Calculated properties

| crystal | symmetry | method | result |
|---|---|---|---|
| Al<sub>2</sub>Ga<sub>2</sub>AsPSb<sub>2</sub> | No. 6 | PET-OMat-S (machine-learned potential) | conventional cell volume 208.7 Å³; number of formula units Z 1; volume per atom 26.09 Å³ |
| Cs2Au2Br3Cl3 | Fmm2 | PET-OMAD-S (machine-learned potential) | unit cell volume (40 atoms) 1233 Å³ |
| Ca<sub>3</sub>HfZr<sub>2</sub>O<sub>9</sub> | No. 65 | SevenNet-l3i5 (machine-learned potential) | unit cell volume 427.4 Å³; number of atoms in the cell 30 |
| Sc<sub>5</sub>Nb<sub>2</sub>O<sub>12</sub> | No. 12 | r2SCAN+D3(BJ) | unit cell volume 435.2 Å³; number of atoms in the cell 38 |
| LaTi<sub>2</sub>Si<sub>2</sub> | No. 139 | DFT-PBE | unit-cell volume 199.8 Å³; number of atoms in the cell 10; volume per atom 19.98 Å³ |
| Sr<sub>2</sub>BaBN<sub>3</sub> | No. 123 | rSCAN | volume of the unit cell 134.0 Å³; number of atoms in the cell 7; volume per atom 19.14 Å³ |
| Bi<sub>3</sub>InS<sub>6</sub> | No. 160 | PET-MAD-S 1.6+D3(BJ) (machine-learned potential) | conventional cell volume (hexagonal axes) 746.0 Å³; number of atoms in the cell 30; volume per atom 24.87 Å³ |
| W3RuN4 | P3m1 | PET-OMat-S (machine-learned potential) | conventional cell volume (Z = 1) 94.12 Å³ |
| Mg<sub>2</sub>SO | No. 65 | DFT-PBEsol | unit-cell volume (16 atoms) 277.4 Å³ |
| zincblende AlN | - | DFT-PBEsol | unit-cell volume (Z = 4) 83.82 Å³ |
| Ti<sub>5</sub>C<sub>4</sub>O | No. 71 | r2SCAN+rVV10 | volume of the conventional unit cell 200.2 Å³; number of formula units Z 2 |
| PtBe<sub>3</sub> | No. 139 | DFT-r2SCAN | unit-cell volume (8 atoms) 79.52 Å³ |
| PbTeO3 | R3m | DFT-HSE06 | unit cell volume (hexagonal axes, Z = 3) 308.6 Å³ |
| MnFeCo<sub>6</sub> | No. 123 | DFT-PBE | volume of the conventional unit cell 88.92 Å³; number of atoms in the cell 8 |
| Ga2AlBN4 | Pm | DFT-r2SCAN | conventional cell volume 77.70 Å³; number of formula units Z 1 |
| FeZrTe | F-43m | DFT-PBEsol | cell volume 217.2 Å³; number of atoms in the cell 12 |